orthorhombic Ba2CdS3 (Pnma, no. 62), at a temperature of 300 K / r2SCAN+rVV10 / cubic forces at classical thermal displacements percent of harmonic 21 / four phonon percent of heat carrying phonons scattering 6 / tunnelling percent of conductivity 8
rhombohedral CdAlAsSe (R3m, no. 160), at a temperature of 300 K / r2SCAN+rVV10 / cubic forces at classical thermal displacements percent of harmonic 19 / four phonon percent of heat carrying phonons scattering 18 / tunnelling percent of conductivity 0.00
orthorhombic UP2S7 (Fddd, no. 70), at a temperature of 600 K / r2SCAN+rVV10 / cubic forces at classical thermal displacements percent of harmonic 23 / four phonon percent of heat carrying phonons scattering 13 / tunnelling percent of conductivity 21
Li2O2 (P-6m2), at 300 K / DFT-r2SCAN / cubic forces at classical thermal displacements percent of harmonic 28 / four phonon percent of heat carrying phonons scattering 20 / tunnelling percent of conductivity 9
rhombohedral Zn3ScAlO6 (R3m, no. 160), at a temperature of 600 K / DFT-r2SCAN / cubic forces at classical thermal displacements percent of harmonic 25 / four phonon percent of heat carrying phonons scattering 14 / tunnelling percent of conductivity 5
cubic AgIn5O8 (F-43m, no. 216), at a temperature of 600 K / DFT-r2SCAN / cubic forces at classical thermal displacements percent of harmonic 27 / four phonon percent of heat carrying phonons scattering 16 / tunnelling percent of conductivity 34
monoclinic RbV5S8 (Cm, no. 8), at a temperature of 300 K / DFT-r2SCAN / cubic forces at classical thermal displacements percent of harmonic 17 / four phonon percent of heat carrying phonons scattering 8 / tunnelling percent of conductivity 4
Al(OH)3 (P212121), at 300 K / DFT-r2SCAN / cubic forces at classical thermal displacements percent of harmonic 15
tetragonal Ba3FeSbO7 (I4mm, no. 107), at a temperature of 300 K / r2SCAN+U / cubic forces at classical thermal displacements percent of harmonic 16 / four phonon percent of heat carrying phonons scattering 7 / tunnelling percent of conductivity 7
double perovskite barium magnesium tungstate, at a temperature of 300 K / DFT-r2SCAN / cubic forces at classical thermal displacements percent of harmonic 15 / four phonon percent of heat carrying phonons scattering 6 / tunnelling percent of conductivity 4
trigonal CaPdTeO6 (P-31c, no. 163), at a temperature of 600 K / DFT-r2SCAN / cubic forces at classical thermal displacements percent of harmonic 18 / four phonon percent of heat carrying phonons scattering 8 / tunnelling percent of conductivity 7
orthorhombic Rb2LiPO4 (Cmc21, no. 36), at a temperature of 300 K / DFT-r2SCAN / cubic forces at classical thermal displacements percent of harmonic 16 / four phonon percent of heat carrying phonons scattering 20 / tunnelling percent of conductivity 19
orthorhombic LaY3V4O16 (C222, no. 21), at a temperature of 300 K / DFT-r2SCAN / cubic forces at classical thermal displacements percent of harmonic 13 / four phonon percent of heat carrying phonons scattering 7 / tunnelling percent of conductivity 11
Er3Cu3Sb4 (I-43d), at 600 K / DFT-r2SCAN / cubic forces at classical thermal displacements percent of harmonic 25 / four phonon percent of heat carrying phonons scattering 9 / tunnelling percent of conductivity 19
rhombohedral CsErS2 (R-3m, no. 166), at a temperature of 300 K / r2SCAN+rVV10 / cubic forces at classical thermal displacements percent of harmonic 20 / four phonon percent of heat carrying phonons scattering 13 / tunnelling percent of conductivity 1
tetragonal silicon ditelluride (SiTe2) (I-42d, no. 122), at a temperature of 600 K / r2SCAN+rVV10 / cubic forces at classical thermal displacements percent of harmonic 24 / four phonon percent of heat carrying phonons scattering 16 / tunnelling percent of conductivity 5
tetragonal CaZnNiF6 (P42nm, no. 102), at a temperature of 300 K / r2SCAN+U / cubic forces at classical thermal displacements percent of harmonic 22 / four phonon percent of heat carrying phonons scattering 15 / tunnelling percent of conductivity 18
YMn3(BO3)4 (R3), at 600 K / r2SCAN+U / cubic forces at classical thermal displacements percent of harmonic 19 / four phonon percent of heat carrying phonons scattering 10 / tunnelling percent of conductivity 38
trigonal Rb2W3O9(TeO3) (P31c, no. 159), at a temperature of 600 K / DFT-r2SCAN / cubic forces at classical thermal displacements percent of harmonic 21 / four phonon percent of heat carrying phonons scattering 26 / tunnelling percent of conductivity 58
tetragonal ordered Hg0.5Zn0.5S (P-4m2, no. 115), at a temperature of 300 K / DFT-r2SCAN / cubic forces at classical thermal displacements percent of harmonic 23 / four phonon percent of heat carrying phonons scattering 32 / tunnelling percent of conductivity 4
cubic Ba2TmRuO6 (Fm-3m, no. 225), at a temperature of 600 K / DFT-r2SCAN / cubic forces at classical thermal displacements percent of harmonic 22 / four phonon percent of heat carrying phonons scattering 20 / tunnelling percent of conductivity 10
rhombohedral Ba3ScIrO6 (R-3c, no. 167), at a temperature of 600 K / DFT-r2SCAN / cubic forces at classical thermal displacements percent of harmonic 22 / four phonon percent of heat carrying phonons scattering 8 / tunnelling percent of conductivity 14
monoclinic CdSnSbAs (Cc, no. 9), at a temperature of 600 K / r2SCAN+rVV10 / cubic forces at classical thermal displacements percent of harmonic 27 / four phonon percent of heat carrying phonons scattering 28 / tunnelling percent of conductivity 5
rhombohedral Cu2MgO4 (R3m, no. 160), at a temperature of 600 K / DFT-r2SCAN / cubic forces at classical thermal displacements percent of harmonic 25 / four phonon percent of heat carrying phonons scattering 12 / tunnelling percent of conductivity 11
CaSF (Cmce), at 600 K / DFT-r2SCAN / cubic forces at classical thermal displacements percent of harmonic 28 / four phonon percent of heat carrying phonons scattering 17 / tunnelling percent of conductivity 27
Sc2WO6 (P321), at 600 K / DFT-r2SCAN / cubic forces at classical thermal displacements percent of harmonic 21 / four phonon percent of heat carrying phonons scattering 10 / tunnelling percent of conductivity 37
aluminate sodalite Cd4Al6O12Te, at a temperature of 600 K / DFT-r2SCAN / cubic forces at classical thermal displacements percent of harmonic 22 / four phonon percent of heat carrying phonons scattering 14 / tunnelling percent of conductivity 14
orthorhombic strontium molybdate(VI) (SrMoO4) (Cmcm, no. 63), at a temperature of 300 K / DFT-r2SCAN / cubic forces at classical thermal displacements percent of harmonic 14 / four phonon percent of heat carrying phonons scattering 14 / tunnelling percent of conductivity 8
Sc3Al5O12 (Ia-3d), at 300 K / DFT-r2SCAN / cubic forces at classical thermal displacements percent of harmonic 13 / four phonon percent of heat carrying phonons scattering 4 / tunnelling percent of conductivity 32
rhombohedral K3Sc3SnS8 (R-3m, no. 166), at a temperature of 300 K / DFT-r2SCAN / cubic forces at classical thermal displacements percent of harmonic 19 / four phonon percent of heat carrying phonons scattering 6 / tunnelling percent of conductivity 12
β-calcium pentafluoroaluminate, at a temperature of 300 K / DFT-r2SCAN / cubic forces at classical thermal displacements percent of harmonic 16 / four phonon percent of heat carrying phonons scattering 21 / tunnelling percent of conductivity 27
tetragonal AgAl5Se8 (P-42m, no. 111), at a temperature of 300 K / r2SCAN+rVV10 / cubic forces at classical thermal displacements percent of harmonic 18 / four phonon percent of heat carrying phonons scattering 14 / tunnelling percent of conductivity 6